r²SCAN gives LiInI (P1̄, No. 2) a volume of the conventional unit cell (Z = 4) of 358.8 Å³.

TPSS gives Ti2CAs (P63/mmc) a volume of the conventional unit cell of 105.9 Å³ and a number of atoms in the cell of 8.

HSE predicts that ordered K₁.₅Na₀.₅SO₄ (P3̄m1, No. 164) has a volume of the conventional unit cell of 209.0 Å³ and a number of atoms in the cell of 14.

SevenNet-0 (machine-learned potential) predicts that w-BN has a volume of the conventional unit cell of 23.89 Å³ and a number of formula units Z of 2.

r2SCAN+rVV10 gives Ba₂Bi₂S₅ (C2/m, No. 12) a volume of the conventional unit cell of 538.0 Å³ and a number of atoms in the cell of 18.

r2SCAN+D3(BJ) gives La₂AlSi₂ (Immm, No. 71) a volume of the conventional unit cell (Z = 2) of 231.6 Å³.

r2SCAN+SOC gives MgZr₄Zn (P4/mmm, No. 123) a volume of the conventional unit cell of 131.1 Å³, a number of formula units Z of 1 and a volume per atom of 21.85 Å³.

r²SCAN gives Pt₄Ag₅ (I4/mmm, No. 139) a volume of the conventional unit cell (18 atoms) of 292.8 Å³.